Calculated properties

1. Sr2Ag5Zn4 in Fmmm: r2SCAN DOS(EF) 0.36 per eV per atom
2. Ti-Cu-Ga compound Ti2Cu2Ga3 in Cmcm: r2SCAN DOS(EF) 0.42 per eV per atom
3. Mg8Pd2Ga in Cm: r2SCAN DOS(EF) 0.28 per eV per atom
4. V-Ru compound V3Ru5 in Pbam: r2SCAN DOS(EF) 0.37 per eV per atom